Cu2 I4 Zn1 (I4̄2m, tetragonal), +1% strain applied along the [100] axis
functional: r2SCAN
length of lattice vector c: 11.87 Å
ρ: 5.278 g/cc
average nearest-neighbor distance: 2.618 Å
shortest I–X distance (X in the first shell): 2.615 Å
largest I–ligand distance in the first coordination shell: 2.632 Å
mean transverse strain ε_trans: -0.340 %

PtTe2 (P-3m1), -0.8% biaxial strain in the (0001) plane
functional: r2SCAN
remark: doubtful
length of lattice vector c: 5.612 Å
experiment: unstrained PtTe2 (CdI2 type (C6), P-3m1): a = 4.01, c = 5.2 Å

defect chalcopyrite HgGa2S4 (I-4)
functional: HSE06
length of lattice vector c: 10.333 Å
experiment: a = 5.511, c = 10.239 Å (CdGa2S4 type)

Nb11 Ta1 (Cmmm, orthorhombic), at a pressure of 9 GPa
functional: r2SCAN
length of lattice vector c: 6.504 Å
ρ: 9.677 g/cc
average nearest-neighbor distance: 2.797 Å
relative volume change: -4.571 %